the learned potential PET-MAD, at its own relaxed structure and not DFT's predicts that Tl6ThI10 [P-1] has a V0 (MLIP-relaxed structure) of 48.96 Å3/atom, an E_f (MLIP energies, MLIP-relaxed geometries) of -0.950 eV per atom and a machine-learned force field energy above the hull of competing phases at MLFF-optimised geometries of 35 meV atom⁻¹.
the learned potential PET-OMATPES, at its own relaxed structure and not DFT's gives tetragonal Ni₃MnP [#129] a V0 (MLIP-relaxed structure) of 12.62 Å3/atom, an E_f (MLIP energies, MLIP-relaxed geometries) of -0.079 eV per atom and a machine-learned force field energy above the hull of competing phases at MLFF-optimised geometries of 391 meV atom⁻¹.
the learned potential PET-MAD, at its own relaxed structure and not DFT's gives tetragonal AcBiI [#129] a V0 (MLIP-relaxed structure) of 38.21 Å3/atom, an E_f (MLIP energies, MLIP-relaxed geometries) of -1.221 eV per atom and a machine-learned force field energy above the hull of competing phases at MLFF-optimised geometries of 96 meV atom⁻¹.
the learned potential PET-MAD, at its own relaxed structure and not DFT's gives Zr6Be16Ge7 [P-6] a V0 (MLIP-relaxed structure) of 12.82 Å3/atom, an E_f (MLIP energies, MLIP-relaxed geometries) of -0.373 eV per atom and a machine-learned force field energy above the hull of competing phases at MLFF-optimised geometries of 85 meV atom⁻¹.
the learned potential PET-OMATPES, at its own relaxed structure and not DFT's gives UOs2Be2 [P4/nmm] a V0 (MLIP-relaxed structure) of 14.63 Å3/atom, an E_f (MLIP energies, MLIP-relaxed geometries) of -0.094 eV per atom and a machine-learned force field energy above the hull of competing phases at MLFF-optimised geometries of 238 meV atom⁻¹.
the learned potential PET-MAD, at its own relaxed structure and not DFT's predicts that tetragonal Pd₂BaLi₄ [#123] has a V0 (MLIP-relaxed structure) of 23.03 Å3/atom, an E_f (MLIP energies, MLIP-relaxed geometries) of -0.212 eV per atom and a machine-learned force field energy above the hull of competing phases at MLFF-optimised geometries of 131 meV atom⁻¹.
the learned potential PET-OMATPES, at its own relaxed structure and not DFT's predicts that KNi3PbS2 [R-3m] has a V0 (MLIP-relaxed structure) of 21.08 Å3/atom, an E_f (MLIP energies, MLIP-relaxed geometries) of -0.499 eV per atom and a machine-learned force field energy above the hull of competing phases at MLFF-optimised geometries of 76 meV atom⁻¹.
the learned potential PET-MAD, at its own relaxed structure and not DFT's gives orthorhombic Hg₂Ag₆K₄S₇ [#42] a V0 (MLIP-relaxed structure) of 24.99 Å3/atom, an E_f (MLIP energies, MLIP-relaxed geometries) of -0.553 eV per atom and a machine-learned force field energy above the hull of competing phases at MLFF-optimised geometries of 67 meV atom⁻¹.
the learned potential PET-MAD, at its own relaxed structure and not DFT's predicts that monoclinic Nb₂O₃I₃ [#5] has a V0 (MLIP-relaxed structure) of 26.44 Å3/atom, an E_f (MLIP energies, MLIP-relaxed geometries) of -1.711 eV per atom and a machine-learned force field energy above the hull of competing phases at MLFF-optimised geometries of 109 meV atom⁻¹.
the learned potential PET-MAD, at its own relaxed structure and not DFT's predicts that Ti3Nb [Cmcm] has a V0 (MLIP-relaxed structure) of 17.54 Å3/atom, an E_f (MLIP energies, MLIP-relaxed geometries) of 0.059 eV per atom and a machine-learned force field energy above the hull of competing phases at MLFF-optimised geometries of 59 meV atom⁻¹.
the learned potential PET-OMATPES, at its own relaxed structure and not DFT's predicts that NiPdPt2O6 [Cmmm] has a V0 (MLIP-relaxed structure) of 11.10 Å3/atom, an E_f (MLIP energies, MLIP-relaxed geometries) of -0.714 eV per atom and a machine-learned force field energy above the hull of competing phases at MLFF-optimised geometries of -15 meV atom⁻¹.
the learned potential PET-OMATPES, at its own relaxed structure and not DFT's predicts that BaY2CrO5 [Immm] has a V0 (MLIP-relaxed structure) of 14.07 Å3/atom, an E_f (MLIP energies, MLIP-relaxed geometries) of -3.193 eV per atom and a machine-learned force field energy above the hull of competing phases at MLFF-optimised geometries of 107 meV atom⁻¹.